DFT results

crystal & space group & functional & remark & result \\
\hline
IrZn$_2$Sb & P$\bar{1}$ & r2SCAN+rVV10 & - & total magnetic moment 0.00 μB per formula unit \\
Gd$_3$InN & Pm$\bar{3}$m & r2SCAN & - & total spin moment 21.92 μB/formula unit \\
Mn$_2$ZnAs$_2$ & P$\bar{3}$m1 & LAK & in its own antiferromagnetic order & net magnetic moment 0.00 μB/formula unit \\
CsEu$_2$Cl$_5$ & I4/mcm & r2SCAN+rVV10 & - & magnetic moment per formula unit 14.0 μB \\
cubic U$_3$Si & - & r2SCAN & - & net magnetic moment 1.63 μB per formula unit \\
TiMnIrRu & P4$_2$/mmc & HSE06 & another spin order may be lower & magnetic moment 4.12 μB/formula unit \\
Cr$_2$NiAg & P4/mmm & LDA & - & net magnetic moment 0.00 μB per formula unit \\
CuIn$_2$PSe$_2$ & I$\bar{4}$m2 & r2SCAN & - & net moment 0.00 μB/formula unit \\
perovskite MnVO3 & Pnma & HSE06 & - & magnetic moment 0.00 μB/formula unit \\
CrVO3 & R3c & r2SCAN+U & the magnetic order is undecided & magnetic moment 0.00 μB per formula unit \\
ZnGeF$_6$ & R$\bar{3}$ & r2SCAN & - & net magnetic moment 0.00 μB per formula unit \\
Cs$_3$Bi & Fm$\bar{3}$m & r2SCAN & - & net moment 0.00 μB per formula unit \\
KNa$_2$TaSe$_4$ & I$\bar{4}$2m & r2SCAN & - & magnetic moment 0.00 μB per formula unit \\
Co4In3Ni3 & P3m1 & r2SCAN & another spin order may be lower & net moment 9.29 μB per formula unit \\
KCuO$_2$ & Pmmm & HSE06 & - & total spin moment 0.00 μB per formula unit \\
Lu$_3$CuSiS$_7$ & P6$_3$ & r2SCAN & - & net moment per formula unit 0.00 μB \\